monoclinic Si2H2Cl4 in P21/c, #14 by r²SCAN+rVV10 → shortest distance from Cl to its first shell of neighbours 2.050 Å, longest distance from Cl to its first shell of neighbours 2.051 Å